Computed values

With r2SCAN+rVV10, we obtain for YbUPo4 in Imm2 (remark: Two compounds that might be among its lowest competing phases, U11Po20 (structure by analogy, space group P4, with 31 atoms in its primitive cell) and U3Po5 (structure by analogy, space group Pnma, with 32 atoms in its primitive cell), went uncalculated, so the energy above the hull may be too low) a convex hull distance ΔE_hull of 39 meV per atom.
Calculations on Mn5Ge3C(11-22) surface in P6_3/mcm, No. 193 with r²SCAN yield a work function φ of 4.3 eV.
Calculations on the (100) surface of Sr4Sn3O10 in I4/mmm (ending in Sr4Sn3O10 over Sr4Sn3O10, from the bulk band edges) with r²SCAN yield a surface ionisation energy of 5.0 eV.
With r2SCAN+rVV10, we obtain for In3SbTe2 (indium antimony telluride) in Immm, No. 71 an unscreened plasma energy of the conduction electrons of 5.85 eV, a lowest principal unscreened plasma frequency of 5.50 eV, a ħω of the lowest plasmon of 14.10 eV, a solar-weighted absorptance of an optically thick sample of 41 %, a visible transmittance T_vis at a film thickness of 10 nm of 15 % and a width of the photon-energy range with hyperbolic dispersion of 0.00 eV.
With r2SCAN + spin-orbit coupling, we obtain for hole-type charge carriers in In2AlAs3 in I-4m2, No. 119 (remark: The undoped crystal's own electrons and holes change the coefficient by 10 μV/K or more up to 10¹⁸ per cm³ at 900 K, and the second set's often at heavier doping and lower temperature too. Those values hang on the gap, and on giving electrons and holes the same relaxation time. r2SCAN usually makes a gap too narrow. HSE06 gives these bands a gap of 1.03 eV) a thermopower at 600 K for a doping level of 1e+18 cm⁻³ of 554 μV/K, a thermopower at 600 K for a doping level of 1e+19 cm⁻³ of 361 μV/K, a thermopower at 600 K for a doping level of 1e+20 cm⁻³ of 193 μV/K and a thermopower at 600 K for a doping level of 1e+21 cm⁻³ of 81 μV/K.
With r²SCAN, we obtain for Ni3AuCu2Sn2 in Amm2, No. 38 (+1% uniaxial strain along [001]) an atomic volume of 14 Å³ per atom.
With r²SCAN, we obtain for Sc3Cu2Zn3 in P-62m, No. 189 an elastic tensor component C11 of 141 GPa, an elastic tensor component C12 of 59.7 GPa, an elastic tensor component C13 of 70.3 GPa, an elastic tensor component C33 of 112 GPa and an elastic tensor component C44 of 46.4 GPa.
With r²SCAN, we obtain for CaYCuTe2S in Cmcm, No. 63 (remark: without LO-TO splitting) an ω_max(Γ) of 267 cm-1.
With r2SCAN+U, we obtain for CuSbBO5 in C2/c a convex hull distance ΔE_hull of 95 meV per atom, a volumetric mass density of 5.51 g cm⁻³ and a DFT+SOC formation energy of -1.677 eV/atom.
Calculations on HfNiPtBe3 in P2_13, No. 198 (temperature: 300) with r²SCAN yield a lattice thermal conductivity along the most conductive direction at 300 K (BTE, r2SCAN) of 10.22 W/m-K, a r2SCAN-BTE orientationally averaged lattice thermal conductivity at 300 K in the isotopically pure limit of 10.30 W/m-K, a relative weight of four-phonon processes in the scattering of heat-conducting phonons at 300 K (r2SCAN Boltzmann transport) of 4.4 %, a mean free path above which phonons carry half of the heat at 300 K (Boltzmann transport, r²SCAN) of 83.3 nm, a r2SCAN-BTE κ_l ∥ a at 300 K of 10.22 W/m-K and a lattice thermal conductivity along the b axis at 300 K (BTE, r2SCAN) of 10.22 W/m-K.
With r²SCAN, we obtain for LaMgAgZn in F-43m, No. 216 an average La Bader charge of 1.28 e, an average Mg Bader charge of 1.37 e, an average Ag Bader charge of -1.46 e and an average Zn Bader charge of -1.19 e.
Calculations on double perovskite NaLa2OsO6 with r²SCAN yield a modulus of rigidity of 55 GPa and an elastic modulus of 141 GPa.